{"compound": "Au8Mo", "space_group": "No. 139", "method": "DFT-PBEsol", "transverse speed of sound in a polycrystal [km/s]": 1.072, "elastic Debye temperature [K]": 141.5}
{"compound": "AlGa2AgGd", "space_group": "No. 119", "method": "DFT-PBEsol", "transverse speed of sound in a polycrystal [km/s]": 2.685, "elastic Debye temperature [K]": 333.9}
{"compound": "ordered Ba0.125Sr0.125Ca0.75Se", "space_group": "No. 44", "method": "PET-OMat-S (machine-learned potential)", "transverse speed of sound in a polycrystal [km/s]": 2.692, "elastic Debye temperature [K]": 289.9}
{"compound": "EuSeS", "space_group": "Cm", "method": "PET-OMat-S (machine-learned potential)", "transverse speed of sound in a polycrystal [km/s]": 1.780, "elastic Debye temperature [K]": 198.0}
{"compound": "In4Si3GeO14", "space_group": "R-3m", "method": "MACE-MPA-0 (machine-learned potential)", "transverse speed of sound in a polycrystal [km/s]": 3.752, "elastic Debye temperature [K]": 577.5}
{"compound": "ordered InTe0.75S0.25", "space_group": "No. 6", "method": "PET-MAD-S 1.6 (machine-learned potential)", "remark": "doubtful: it relaxed to a cell whose proportions differ from the given one's by over 8%", "transverse speed of sound in a polycrystal [km/s]": 1.647, "elastic Debye temperature [K]": 173.1}
{"compound": "Ni2Co2AgNb", "space_group": "No. 44", "method": "DFT-r2SCAN", "remark": "doubtful", "transverse speed of sound in a polycrystal [km/s]": 2.945, "elastic Debye temperature [K]": 421.1}
{"compound": "Pb3SiGe4", "space_group": "No. 25", "method": "PET-MAD-S 1.6 (machine-learned potential)", "transverse speed of sound in a polycrystal [km/s]": 1.790, "elastic Debye temperature [K]": 193.9}
{"compound": "ordered Mg0.5Cd1.5Pd3Si", "space_group": "No. 160", "method": "DFT-PBEsol", "transverse speed of sound in a polycrystal [km/s]": 2.496, "elastic Debye temperature [K]": 330.5}
{"compound": "Fe3Ir4V", "space_group": "No. 139", "method": "DFT-PBEsol", "remark": "not the ground state; doubtful: it relaxed to a cell whose proportions differ from the given one's by over 8%", "transverse speed of sound in a polycrystal [km/s]": 3.220, "elastic Debye temperature [K]": 455.8}
{"compound": "Ca6Se4S", "space_group": "C2", "method": "MACE-MPA-0+D3(BJ) (machine-learned potential)", "transverse speed of sound in a polycrystal [km/s]": 3.015, "elastic Debye temperature [K]": 333.3}
{"compound": "SnAlAgSc", "space_group": "No. 47", "method": "DFT-r2SCAN", "transverse speed of sound in a polycrystal [km/s]": 2.679, "elastic Debye temperature [K]": 330.4}
{"compound": "ZnAu2GeTe2Se2", "space_group": "No. 1", "method": "DFT-PBEsol", "transverse speed of sound in a polycrystal [km/s]": 1.081, "elastic Debye temperature [K]": 122.3}
{"compound": "ordered Cs0.5Na0.5NbO3", "space_group": "No. 6", "method": "DFT-PBEsol", "remark": "doubtful: it relaxed to a cell whose proportions differ from the given one's by over 8%", "transverse speed of sound in a polycrystal [km/s]": 2.387, "elastic Debye temperature [K]": 320.7}
{"compound": "Ni4Nb", "space_group": "No. 166", "method": "DFT-PBEsol", "transverse speed of sound in a polycrystal [km/s]": 2.494, "elastic Debye temperature [K]": 366.0}
{"compound": "Ga4Ru5Mn", "space_group": "No. 123", "method": "DFT-PBEsol", "transverse speed of sound in a polycrystal [km/s]": 3.244, "elastic Debye temperature [K]": 456.0}